Simulation summary

According to PBE0, a Va_Zn-Si_Ga pair in InGaZnO₄ (IGZO) (P2/m) (ordered alloy structure) has a metastable E(0/+) - E_VBM of 1.30 eV and a metastable E(-/0) - E_VBM of 1.29 eV. According to HSE06 hybrid DFT, Sc on Hf's site next to Y on Hf's site in HfO2 (Pca21) has a metastable E(2-/-) - E_VBM of 0.94 eV and a metastable E_CBM - E(2-/-) of 5.15 eV.